DFT results

Formula	Space group	Method	Result
rock-salt MgS	Fm-3m	DFT-PBE	cell volume 142.6 Å³; number of formula units Z 4
Al2C	P63/mmc	DFT-r2SCAN	cell volume (Z = 2) 78.54 Å³; volume per atom 13.09 Å³
Cd3InSe4	I-42m	DFT-r2SCAN	cell volume (Z = 2) 481.0 Å³; volume per atom 30.06 Å³
Sr4PbTe5	I4/mmm	DFT (LDA)	cell volume (Z = 2) 690.6 Å³
CsTi2W7Si18N36	P-6m2	DFT-r2SCAN	cell volume 856.3 Å³; number of atoms in the cell 64
YScGe2O7	C2	DFT-HSE06	cell volume (Z = 2) 288.5 Å³; volume per atom 13.11 Å³
2H-MoSSe	P63mc	PBE+D3(BJ)	cell volume 110.5 Å³; number of formula units Z 2
CuIn2PS2	I-4m2	DFT-r2SCAN	cell volume (Z = 2) 272.5 Å³; volume per atom 22.71 Å³
Co2HfSi2	I4/mmm	AM05	cell volume (10 atoms) 129.0 Å³
ScIn2AlN4	Pmmm	DFT-PBE	cell volume 93.03 Å³; number of formula units Z 1
purple gold (AuAl2)	-	SCAN	cell volume 213.9 Å³; number of atoms in the cell 12
GdNiGa3	I4mm	DFT-r2SCAN	cell volume 175.1 Å³; number of formula units Z 2